DFT results

formula & space group & theory & remark & B/G & longitudinal speed of sound [km s⁻¹] & shear-wave speed c_s [km s⁻¹] & average speed of sound [km s⁻¹] & T_Debye [K] & minimal lattice thermal conductivity (k_min) [W/(m K)] \\
\hline
rhombohedral Mn₄Co₈Al₃Ge & R-3m, rhombohedral & DFT (r2SCAN) & metallic, and in good metals electrons carry most of the heat & 1.71 & 6.81 & 3.90 & 4.34 & 574 & 1.6 \\
tetragonal AuPb₃ & I-42m, tetragonal & DFT (r2SCAN) & metallic, and in good metals electrons carry most of the heat & 4.51 & 2.37 & 0.98 & 1.11 & 110 & 0.26 \\